Calculated properties

## InSnO2F (P4mm)
r2SCAN+rVV10 results
formation enthalpy: -1.90 eV/atom